Computed values

Within DFT (r2SCAN), YCu₄Al₂ intermetallic (I4/mmm) is found to have an elastic constant (C11) of 221 GPa, an elastic constant (C12) of 92.6 GPa, an elastic constant (C13) of 52.2 GPa, an elastic constant (C33) of 243 GPa, an elastic constant (C44) of 52.6 GPa and an elastic constant (C66) of 41.5 GPa.
Ba₂InGa₂Sb₄ (barium indium gallium antimonide) (C2/m) was studied in r2SCAN+rVV10, where its elastic constant (C11) equals 55.4 GPa, its elastic constant (C12) equals 28.3 GPa, its elastic constant (C13) equals 18.6 GPa, its elastic constant (C22) equals 69.0 GPa, its elastic constant (C23) equals 36.7 GPa and its elastic constant (C33) equals 58.5 GPa.
Within r2SCAN+rVV10, MnAs₂S₄ (C2/m) is found to have an elastic constant (C44) of 1.5 GPa, an elastic constant (C55) of 17.3 GPa, an elastic constant (C66) of 34.8 GPa, an elastic constant (C15) of -3.6 GPa, an elastic constant (C25) of 1.3 GPa and an elastic constant (C35) of 1.5 GPa.
CaPdGeO₅ (C2/c) was studied in DFT (r2SCAN) (remark: elastically unstable), where its elastic constant (C44) equals 20.0 GPa, its elastic constant (C55) equals 78.5 GPa, its elastic constant (C66) equals 14.3 GPa, its elastic constant (C15) equals 48.1 GPa, its elastic constant (C25) equals 2.7 GPa and its elastic constant (C35) equals -20.3 GPa.
Sr₄LaO(BO₃)₃ (Cm) was studied in DFT (r2SCAN), where its elastic constant (C11) equals 142 GPa, its elastic constant (C12) equals 65.7 GPa, its elastic constant (C13) equals 75.1 GPa, its elastic constant (C22) equals 136 GPa, its elastic constant (C23) equals 64.4 GPa and its elastic constant (C33) equals 138 GPa.
Within r2SCAN+rVV10, C₁₄H₁₂F₂MnO₆ (P2₁/c) is found to have an elastic constant (C44) of 9.5 GPa, an elastic constant (C55) of 13.4 GPa, an elastic constant (C66) of 3.1 GPa, an elastic constant (C15) of 12.6 GPa, an elastic constant (C25) of 2.9 GPa and an elastic constant (C35) of 5.6 GPa.
Co₃Mn₃Nb₂O₁₆ (cobalt manganese niobium oxide) (P1) was studied in r2SCAN+U, where its elastic constant (C24) equals 1.5 GPa, its elastic constant (C25) equals 3.8 GPa, its elastic constant (C26) equals -5.6 GPa, its elastic constant (C34) equals 0.5 GPa, its elastic constant (C35) equals 1.3 GPa and its elastic constant (C36) equals 1.6 GPa.
Y₂ZnSe₄ spinel was studied in r2SCAN+rVV10, where its elastic constant (C11) equals 89.9 GPa, its elastic constant (C12) equals 50.2 GPa and its elastic constant (C44) equals 30.4 GPa.
Sr₃Ti₂RuO₉ (strontium titanium ruthenium oxide) (P3̄m1) was studied in DFT (r2SCAN), where its elastic constant (C11) equals 331 GPa, its elastic constant (C12) equals 120 GPa, its elastic constant (C13) equals 124 GPa, its elastic constant (C33) equals 327 GPa, its elastic constant (C44) equals 114 GPa and its elastic constant (C14) equals -10.7 GPa.
LaHfIr intermetallic (P4/nmm) was studied in DFT (r2SCAN), where its elastic constant (C11) equals 151 GPa, its elastic constant (C12) equals 76.8 GPa, its elastic constant (C13) equals 81.4 GPa, its elastic constant (C33) equals 140 GPa, its elastic constant (C44) equals 7.4 GPa and its elastic constant (C66) equals 35.1 GPa.
La4As2PS (P2/m) was studied in r2SCAN+rVV10, where its elastic constant (C11) equals 135 GPa, its elastic constant (C12) equals 41.1 GPa, its elastic constant (C13) equals 55.3 GPa, its elastic constant (C22) equals 136 GPa, its elastic constant (C23) equals 55.9 GPa and its elastic constant (C33) equals 120 GPa.
Within DFT (r2SCAN), Y2Al3Si (Pmm2) is found to have an elastic constant (C44) of 65.6 GPa, an elastic constant (C55) of 64.0 GPa and an elastic constant (C66) of 65.5 GPa.
Within DFT (r2SCAN), V₄Mo₅ intermetallic (C2/m) is found to have an elastic constant (C11) of 316 GPa, an elastic constant (C12) of 219 GPa, an elastic constant (C13) of 173 GPa, an elastic constant (C22) of 356 GPa, an elastic constant (C23) of 154 GPa and an elastic constant (C33) of 394 GPa.
BaSrAu₂As₂ (barium strontium gold arsenide) (P3̄m1) was studied in r2SCAN+rVV10, where its elastic constant (C11) equals 144 GPa, its elastic constant (C12) equals 55.8 GPa, its elastic constant (C13) equals 30.1 GPa, its elastic constant (C33) equals 83.8 GPa, its elastic constant (C44) equals 32.2 GPa and its elastic constant (C14) equals 4.6 GPa.
Within r2SCAN+rVV10, Y₄Bi₃P (yttrium bismuth phosphide) (Cmmm) is found to have an elastic constant (C11) of 120 GPa, an elastic constant (C12) of 21.1 GPa, an elastic constant (C13) of 60.4 GPa, an elastic constant (C22) of 159 GPa, an elastic constant (C23) of 21.1 GPa and an elastic constant (C33) of 116 GPa.
SrCaV(PO₄)₂ (P1̄) was studied in r2SCAN+U, where its elastic constant (C11) equals 144 GPa, its elastic constant (C12) equals 50.7 GPa, its elastic constant (C13) equals 63.0 GPa, its elastic constant (C22) equals 130 GPa, its elastic constant (C23) equals 51.3 GPa and its elastic constant (C33) equals 140 GPa.